Computed values

- F-43m BP(110) on Fm-3m SnTe(110): r2SCAN+rVV10 work of separation W<sub>sep</sub> 1.44 J m-2, shortest nearest-neighbour distance across the interface 2.31 angstrom, interface dipole 1.04 eV
- Pm-3m Ba<sub>3</sub>SnO(110)/P-6m2 tungsten carbide (11-20) junction: r2SCAN+rVV10 work of separation W<sub>sep</sub> 1.52 J m-2, shortest nearest-neighbour distance across the interface 2.55 angstrom, contact potential -3.09 eV
- Pt(111) on TiO2(101) (anatase structure): r2SCAN+rVV10 (remark: this method failed a lab check: a work of adhesion's change between two substrates) work of separation W<sub>sep</sub> 0.80 J m-2, interfacial work of adhesion (bounded above by 2γ of the metal) 0.80 J m-2, wetting angle 128 degrees
- TiN(001) on HfO2(111) (baddeleyite structure): r2SCAN+rVV10 (remark: this method failed a lab check: a work of adhesion's change between two substrates) work of separation W<sub>sep</sub> 0.820 J m-2, interfacial work of adhesion (bounded above by 2γ of the metal) 0.816 J m-2, wetting angle 123 degrees
- P2<sub>1</sub>/c molybdenum dioxide (010)/P-3m1 BaMg<sub>2</sub>Bi<sub>2</sub>(0001) junction: r2SCAN+rVV10 (remark: this method failed a lab check: work of separation) work of separation W<sub>sep</sub> 0.96 J m-2
- Fddd scandium(III) telluride (001)/Pm-3m Ca<sub>3</sub>PN(110) junction: r2SCAN+rVV10 work of separation W<sub>sep</sub> 1.15 J m-2, shortest nearest-neighbour distance across the interface 1.96 angstrom, interface dipole 2.76 eV
- P6<sub>3</sub>/mcm Hf<sub>5</sub>Al<sub>3</sub>N(10-10)/P-6m2 tungsten carbide (10-11) junction: r2SCAN+rVV10 work of separation W<sub>sep</sub> 3.80 J m-2, shortest nearest-neighbour distance across the interface 2.06 angstrom, contact potential 0.420 eV
- R3m germanium telluride (11-20)/I4<sub>1</sub>/amd zirconium silicate (100) junction: r2SCAN+rVV10 work of separation W<sub>sep</sub> 0.70 J m-2, shortest nearest-neighbour distance across the interface 2.03 angstrom, interface dipole 0.12 eV
- Fm-3m lithium fluoride (100)/I4/mmm Ba<sub>2</sub>ZnN<sub>2</sub>(001) junction: r2SCAN+rVV10 work of separation W<sub>sep</sub> 0.503 J m-2, shortest nearest-neighbour distance across the interface 2.11 angstrom, interface dipole 1.11 eV
- F-43m zinc sulfide (110)/P4<sub>2</sub>/mnm zinc fluoride (110) junction: r2SCAN+rVV10 work of separation W<sub>sep</sub> 0.750 J m-2, shortest nearest-neighbour distance across the interface 1.93 angstrom, interface dipole -0.488 eV
- Ia-3 lutetium oxide (100)/P4/nmm bismuth oxyfluoride (001) junction: r2SCAN+rVV10 work of separation W<sub>sep</sub> 1.22 J m-2, shortest nearest-neighbour distance across the interface 2.14 angstrom, interface dipole 0.629 eV
- Pmc21 ScAlN2(010) [wurtzite (10-10)] on Fd-3m ZnRh2O4(110): r2SCAN+rVV10 work of separation W<sub>sep</sub> 2.51 J m-2, shortest nearest-neighbour distance across the interface 1.52 angstrom, interface dipole -1.60 eV
- P4/mbm yttrium tetraboride (110)/R-3m cadmium chloride (0001) junction: r2SCAN+rVV10 (remark: this method failed a lab check: work of separation) work of separation W<sub>sep</sub> 0.71 J m-2
- R-3m KTbS<sub>2</sub>(10-14)/Cmc2<sub>1</sub> Mg<sub>2</sub>PN<sub>3</sub>(100) junction: r2SCAN+rVV10 work of separation W<sub>sep</sub> 0.79 J m-2, shortest nearest-neighbour distance across the interface 2.43 angstrom, interface dipole 0.48 eV
- Pbca hafnium oxide (010)/F-43m boron nitride (100) junction: r2SCAN+rVV10 work of separation W<sub>sep</sub> 5.46 J m-2, shortest nearest-neighbour distance across the interface 1.52 angstrom, interface dipole -3.29 eV
- R-3m Ti8C5(0001) on P63mc AlN(0001)A, fit 2: r2SCAN+rVV10 (remark: this method failed a lab check: work of separation) work of separation W<sub>sep</sub> 4.52 J m-2
- Fm-3m TaC(100) on Fm-3m SrSe(100), fit 2: r2SCAN+rVV10 (remark: this method failed a lab check: work of separation) work of separation W<sub>sep</sub> 0.671 J m-2
- Pmmn Cu<sub>3</sub>Sn(021)/P6/mmm tantalum diboride (10-11) junction: r2SCAN+rVV10 work of separation W<sub>sep</sub> 2.15 J m-2, shortest nearest-neighbour distance across the interface 2.08 angstrom, contact potential 0.03 eV
- Pnma Ir<sub>2</sub>Si(010)/Cmcm zirconium disilicide (010) junction: r2SCAN+rVV10 work of separation W<sub>sep</sub> 4.80 J m-2, shortest nearest-neighbour distance across the interface 2.32 angstrom, contact potential 0.94 eV
- I4/mmm tungsten disilicide (001)/Fm-3m nickel disilicide (111) junction: r2SCAN+rVV10 work of separation W<sub>sep</sub> 2.75 J m-2, shortest nearest-neighbour distance across the interface 2.27 angstrom, contact potential -0.04 eV
- P6<sub>3</sub>/mmc titanium silicon carbide (0001)/I4<sub>1</sub>22 cadmium diarsenide (100) junction: r2SCAN+rVV10 (remark: this method failed a lab check: work of separation) work of separation W<sub>sep</sub> 3.49 J m-2
- Cu<sub>3</sub>Au(111)/hafnium oxide (101) (tetragonal zirconia type) interface: r2SCAN+rVV10 (remark: this method failed a lab check: a work of adhesion's change between two substrates) work of separation W<sub>sep</sub> 0.80 J m-2, interfacial work of adhesion (bounded above by 2γ of the metal) 0.80 J m-2, wetting angle 120 degrees
- F-43m indium antimonide (110)/P-4m2 AlGaAs<sub>2</sub>(112) [zincblende (110)] junction: r2SCAN+rVV10 work of separation W<sub>sep</sub> 0.64 J m-2, shortest nearest-neighbour distance across the interface 2.64 angstrom, interface dipole -0.29 eV
- I4<sub>1</sub>md tantalum phosphide (101)/P2<sub>1</sub>/m zirconium tritelluride (001) junction: r2SCAN+rVV10 work of separation W<sub>sep</sub> 0.973 J m-2, shortest nearest-neighbour distance across the interface 2.72 angstrom, contact potential -0.249 eV
- ruthenium(0001)/CuAl2-type dinickel boride (101) interface: r2SCAN+rVV10 work of separation W<sub>sep</sub> 4.84 J m-2, interfacial work of adhesion (bounded above by 2γ of the metal) 4.84 J m-2, wetting angle 60 degrees, equilibrium interfacial distance d<sub>0</sub> 1.84 angstrom
- P63/mmc Pr(0001) on I41/amd HfSiO4(101): r2SCAN+rVV10 (remark: this method failed a lab check: work of separation) work of separation W<sub>sep</sub> 1.65 J m-2
- P-31m barium antimonate (10-12)/P6<sub>3</sub>/mmc copper scandium oxide (11-20) junction: r2SCAN+rVV10 work of separation W<sub>sep</sub> 1.42 J m-2, shortest nearest-neighbour distance across the interface 1.97 angstrom, interface dipole 0.45 eV
- I4/mcm copper dialuminide (110)/P4/nmm calcium hydride iodide (001) junction: r2SCAN+rVV10 (remark: this method failed a lab check: work of separation) work of separation W<sub>sep</sub> 0.26 J m-2
- I4/m Ti<sub>5</sub>Te<sub>4</sub>(110)/I4/m Nb<sub>5</sub>Te<sub>4</sub>(110) junction: r2SCAN+rVV10 work of separation W<sub>sep</sub> 0.773 J m-2, shortest nearest-neighbour distance across the interface 2.74 angstrom, contact potential -0.0880 eV
- P4<sub>2</sub>/nmc hafnium oxide (100)/I23 bismuth silicon oxide (110) junction: r2SCAN+rVV10 work of separation W<sub>sep</sub> 1.52 J m-2, shortest nearest-neighbour distance across the interface 2.10 angstrom, interface dipole -0.04 eV
- Ia-3 yttrium oxide (110)/Pnma GaO<sub>2</sub>H(100) junction: r2SCAN+rVV10 work of separation W<sub>sep</sub> 1.03 J m-2, shortest nearest-neighbour distance across the interface 0.97 angstrom, interface dipole -1.99 eV
- Pnma lanthanum yttrium oxide (100)/F-43m cadmium sulfide (110) junction: r2SCAN+rVV10 work of separation W<sub>sep</sub> 1.16 J m-2, shortest nearest-neighbour distance across the interface 2.17 angstrom, interface dipole -0.74 eV